Computed values

At the r2SCAN+rVV10 level, CoMnSe2 (space group Pmc21) shows a cell volume V of 182.0 Å³ and a number of atoms in the cell of 8.

According to PBEsol, ordered Hf₀.₅ZrTi₀.₅N (space group Pm) has a cell volume V (6 atoms) of 87.81 Å³.

At the r2SCAN level, Cu₂NF (space group I4₁/amd) shows a cell volume V of 165.3 Å³ and a number of formula units Z of 4.

At the LDA level, MgTe₂ (space group Pnnm) shows a cell volume V of 172.2 Å³ and a number of atoms in the cell of 6.

At the PBE level, MgZnO2 (space group Cmmm) shows a cell volume V of 204.5 Å³ and a number of atoms in the cell of 16.

According to LDA, Al₂AgZr (space group P4/mmm) has a cell volume V of 67.34 Å³ and a number of atoms in the cell of 4.

According to PBEsol, TaAl₂C₂ (space group Imm2) has a cell volume V of 117.1 Å³ and a number of formula units Z of 2.

At the rev-vdW-DF2 level, BaS₂ (space group Cmce) shows a cell volume V (12 atoms) of 353.6 Å³ and a volume per atom of 29.47 Å³.

According to PBE, AgSeS3 (space group C2) has a cell volume V of 599.2 Å³, a number of formula units Z of 4 and a volume per atom of 29.96 Å³.

At the BLYP level, hexagonal MnLuO₃ (space group P6₃cm) shows a cell volume V (Z = 6) of 374.4 Å³ and a volume per atom of 12.48 Å³.

At the r2SCAN+rVV10 level, Al₂Ge₂O₉H₄ (space group P1) shows a cell volume V of 171.4 Å³ and a number of formula units Z of 1.

According to LDA, beta-Nb₂N has a cell volume V of 116.9 Å³ and a number of formula units Z of 3.

At the r2SCAN level, SnCd₂Se₄ (space group I4̄2m) shows a cell volume V of 420.1 Å³ and a number of formula units Z of 2.

At the r2SCAN+rVV10 level, IrMn₃Te₈ (space group R3̄m) shows a cell volume V (hexagonal axes, 36 atoms) of 960.8 Å³.

According to PBE, cubic perovskite PbCsF₃ has a cell volume V (Z = 1) of 115.7 Å³.

According to r2SCAN+U, TiMnLi₂O₄ (space group I4̄m2) has a cell volume V (Z = 2) of 153.6 Å³.

At the r2SCAN level, AlBaF₅ (space group P2₁) shows a cell volume V of 185.6 Å³ and a number of atoms in the cell of 14.

According to r2SCAN, LuYN₂ (space group P3̄m1) has a cell volume V (12 atoms) of 168.4 Å³.

At the HSE06+D3 level, N₈H₃₂TiTe₃Br₂₄ (space group Pm3̄m) shows a cell volume V of 1159 Å³, a number of atoms in the cell of 68 and a volume per atom of 17.04 Å³.

At the LDA level, fluorite-type NiSi₂ shows a cell volume V (Z = 4) of 154.1 Å³.

According to r2SCAN, Ni₂₀LiSi₂B₆ (space group Fm3̄m) has a cell volume V of 1096 Å³ and a number of atoms in the cell of 116.

According to PET-OMat-S (machine-learned potential), Hf₂Ge (space group I4/mcm) has a cell volume V (Z = 4) of 233.2 Å³.

According to HSE06, MgNa₂Se₂ (space group Ibam) has a cell volume V (Z = 4) of 511.8 Å³.

At the BLYP level, SiSn (space group I2₁3) shows a cell volume V of 448.5 Å³ and a number of formula units Z of 8.